First-principles data

Compound & Symmetry & Case & Functional & Remark & Result \\
\hline
Ba3I2P & #12 & - & r2SCAN+rVV10 & - & field gradient Vzz (P) 0.47 ×10²¹ V/m²; field gradient's asymmetry (P) 0.15 \\
CaCuSr3 & #11 & - & DFT (r2SCAN) & - & net magnetic moment 0.07 μB/atom \\
C12H12I3N2Sb & #2 & - & r2SCAN+rVV10 & - & formation energy -0.08 eV/atom \\
Hf2Zr7 & #189 & - & DFT (r2SCAN) & - & mean Bader charge (Hf) -0.91 e; mean Bader charge (Zr) 0.26 e \\
Cs2CuSe4Ta & #70 & temperature: 300 & hybrid DFT (HSE06) & - & lattice thermal conductivity in its best direction at 300 K by the Boltzmann equation in HSE06 0.70 W/(m K); mean lattice thermal conductivity with one isotope of each element at 300 K by the Boltzmann equation in HSE06 0.37 W/(m K); share of the heat-carrying phonons' scattering that is by four-phonon collisions at 300 K by the Boltzmann equation in HSE06 24.5 %; free path beyond which half of the heat is carried at 300 K by the Boltzmann equation in HSE06 2.9 nm; lattice thermal conductivity along a at 300 K by the Boltzmann equation in HSE06 0.70 W/(m K); lattice thermal conductivity along b at 300 K by the Boltzmann equation in HSE06 0.22 W/(m K) \\
La4Se3 & #166 & - & hybrid DFT (HSE06) & - & computed band gap 0.00 eV \\
Ge4Ir3PdY2 & #115 & - & DFT (r2SCAN) & - & plasma frequency 3.95 eV; rms Fermi velocity 4.96 ×10⁵ m/s; resistivity times mean free path 16.3 ×10⁻¹⁶ Ω m²; lowest plasma frequency 2.08 eV; highest plasma frequency 4.61 eV; resistivity times mean free path along best axis 12.0 ×10⁻¹⁶ Ω m² \\
Hg3S2Se & #186 & +1% isotropic strain within the (0001) plane & Stillinger-Weber (force field) & - & volume 26.4 Å³/atom \\
CdI2-type HfSe2 & - & ε_[11-20] = -0.5%, uniaxial & r2SCAN+D3(BJ) & - & volume 25.0 Å³/atom \\
HNaO6V2 & #15 & - & r2SCAN shifted to the HSE06 gap & - & onset of direct absorption at 1 per μm 4.69 eV; computed onset above band gap 0.10 eV; onset of direct absorption at 10 per μm 4.76 eV; direct absorption at 589 nm 0.00 per μm; efficiency of an ideal solar cell 0.5 μm thick by direct absorption 0.0 % \\
B4NbTa2 & #71 & - & DFT (r2SCAN) & - & reflectance (450 nm) 49 %; reflectance (550 nm) 49 %; reflectance (633 nm) 54 %; reflectance (650 nm) 56 % \\
CaHf2Pt2 & #139 & - & DFT (r2SCAN) & - & width of hyperbolic range 0.00 eV; mean interband ε2 from 800 to 2500 nm 31 \\
Na3MnSc2S6 & C2/m & - & DFT (r2SCAN) & - & computed whole band gap of the insulating spin 1.92 eV \\
BaCd2Sb2 & Pnma & temperature: 600, bands: hse06, carriers: electrons, doping: 19 & AMSET without the carriers' screening of phonons (r2SCAN's bands fitted to HSE06's, with spin-orbit coupling) & - & mobility of electrons at 600 K by AMSET 82 cm²/(V s); mobility of electrons at 600 K by AMSET along the second-best axis 95 cm²/(V s); share of polar phonons in the pure crystal's scattering of electrons at 600 K 96 %; rate at which polar phonons scatter electrons in the pure crystal at 600 K 76.3 per ps; mobility with 10¹⁹ electrons per cm³ at 600 K by AMSET 72 cm²/(V s); conductivity with 10¹⁹ electrons per cm³ at 600 K by AMSET 115 S/cm \\
Cu2Nb & #191 & - & DFT (r2SCAN) & - & nearest neighbours (Cu–Cu) 2.46 Å; nearest neighbours (Nb–Nb) 2.58 Å \\
SnTe3 & #123 & - & vdW-DF3-opt1 & doubtful & lowest optical phonon at the zone centre (negative if imaginary) 40.79 cm⁻¹ \\
Au5Sb2Sn2(010) surface & #12 & 8.9 Å thick & N12 & - & density of states within about 0.2 eV of the Fermi level 0.457 states/eV per atom \\
K2NaS4V & #31 & - & r2SCAN+rVV10 & - & distance to the next valence band 0.00 eV \\
Bi2LaY & #166 & -0.5% isotropic strain within the (10-10) plane & MACE-MPA-0 (machine-learned potential) & - & lowest optical phonon at the zone centre (negative if imaginary) 80.35 cm⁻¹ \\
Ca3La3Pt4 & #148 & - & r2SCAN+rVV10 & - & bulk modulus 60 GPa \\
As3Pd4SnSr2 & #115 & - & DFT (r2SCAN) & - & resistivity times mean free path along worst axis 19.0 ×10⁻¹⁶ Ω m² \\
CrNiRb2Se4 & #70 & - & r2SCAN+rVV10 & - & mean electron effective mass 21.00 m_e \\
CCoO3 & #62 & at a temperature of 600 K & r2SCAN+U & - & lattice thermal conductivity (a) 3.2 W/(m K); lattice thermal conductivity (b) 3.7 W/(m K); lattice thermal conductivity (c) 3.1 W/(m K) \\
BiNbO4 & #88 & - & DFT (r2SCAN) & - & electrons per atom (filled shells, Bi 6s) 1.8; band centre from the valence band top (filled shells, Bi 6s) -7.99 eV; electrons per atom (filled shells, Bi 6p) 1.1; band centre from the valence band top (filled shells, Bi 6p) -4.36 eV; electrons per atom (filled shells, Nb 4d) 2.6; band centre from the valence band top (filled shells, Nb 4d) -3.90 eV \\
AgS2Ti & #194 & - & DFT (r2SCAN) & - & states at the Fermi level per eV per atom of its element (Ag 4d) 0.020; states at the Fermi level per eV per atom of its element (Ti 3d) 1.17; states at the Fermi level per eV per atom of its element (S 3p) 0.097 \\
CaAg2NiF6 & Pmmn & - & r2SCAN+U & - & effective density of valence states at 300 K 1.9e+21 per cm³; distance to the next valence band of its spin 0.00 eV; distance to the valence top of the other spin 0.14 eV \\
Ag4CuPd3O8 & C2/m & - & r2SCAN+U & - & magnetisation 0.048 T; spin polarisation at Fermi level -55 % \\
Ba2ZnAl & Imm2 & -1.5% biaxial strain in the (100) plane & DFT (r2SCAN) & - & volume 31.9 Å³/atom \\
Fe3NiSi4 & #146 & at 7.5 gigapascals & DFT (PBEsol) & - & volume 10.5 Å³/atom \\
fcc Cu(110) on cubic Pd16S7(110) & - & - & r2SCAN+rVV10 & - & work of separation 3.16 J/m²; shortest distance across 2.21 Å; contact potential -0.432 eV \\
NaSrCmWO6 & F-43m & - & DFT (r2SCAN) & - & energy above hull 208 meV/atom; cohesive energy 5.84 eV/atom; density 8.22 g/cm³; net moment 0.00 μB per formula unit; formation energy with spin-orbit coupling -2.655 eV/atom \\
HfRuIn5 & P4/mmm & - & DFT (r2SCAN) & - & quadrupole coupling size (Ru) 23.7 MHz; highest NQR line (Ru) 7.12 MHz \\